Computed values

Formula  Space group  System  Theory  Remark  Result
lithium monoboride  #194  on the lattice of IrB  DFT-HSE06  -  calculated band gap 0.00 eV
TaFeGe  P4/nmm  -  DFT-r2SCAN  -  states at Fermi level with spin-orbit coupling 0.37 per eV per atom
BaSi/a-HfO$_{2}$ stack  -  -  r²SCAN with HSE06 band edges  a learned potential made the glass; doubtful  hole barrier 4.536 eV
K$_{3}$PrTm$_{2}$Te$_{6}$  #12  -  r²SCAN+rVV10  -  electron density of states mass 1.4 m_e; effective density of conduction states at 300 K 4.1e+19 per cm³; distance to the next conduction band 0.19 eV; hole mass 0.53 m_e; hole density of states mass 0.96 m_e; effective density of valence states at 300 K 2.3e+19 per cm³
half-Heusler ScNiBi  -  -  r²SCAN with spin–orbit coupling  The undoped crystal's own electrons and holes change the coefficient by 10 μV/K or more up to 10¹⁸ per cm³ at 300 K, up to 10²⁰ at 600 K and up to 10²⁰ at 900 K, and the second set's often at heavier doping and lower temperature too. Those values, of which some even have their sign reversed, hang on the gap, and on giving electrons and holes the same relaxation time. HSE06 gives these bands a gap of 0.18 eV  undoped Seebeck coefficient with scattering by density of states (300 K) 308 μV/K; undoped Seebeck coefficient with scattering by density of states (600 K) 168 μV/K; undoped Seebeck coefficient with scattering by density of states (900 K) 119 μV/K
HfCu$_{4}$Au  #216  -  DFT-r2SCAN  -  formation energy -0.28 eV per atom
Na$_{3}$TeO$_{3}$F$_{3}$  #146  -  DFT-r2SCAN  -  energy above hull 38 meV/atom; cohesive energy 3.77 eV/atom; density 3.76 g/cm³; formation energy with spin-orbit coupling -2.098 eV/atom
CuAl$_{3}$P$_{2}$Se$_{2}$  #115  +2% biaxial strain in the (001) plane  DFT-PBEsol  -  volume 21.2 Å³ per atom
potassium pyruvate  #14  -  r²SCAN+rVV10  -  elastic constant (C44) 7.8 GPa; elastic constant (C55) 5.6 GPa; elastic constant (C66) 5.1 GPa; elastic constant (C15) 3.2 GPa; elastic constant (C25) 1.1 GPa; elastic constant (C35) 6.1 GPa
C4H2ClF6N3O  P-1  -  r²SCAN+rVV10  -  mean Bader basin volume (C) 4.8 Å³; mean Bader basin volume (H) 2.8 Å³; mean Bader basin volume (O) 16.0 Å³; mean Bader basin volume (N) 12.9 Å³; mean Bader basin volume (Cl) 29.4 Å³; mean Bader basin volume (F) 14.8 Å³
MnZr(BO3)2  R-3  -  r²SCAN+U  -  calculated band gap 3.69 eV
Dy2O3  R-3c  -  DFT-r2SCAN  -  electron mass (in the ab plane) 0.53 m_e; electron mass (along c) 0.40 m_e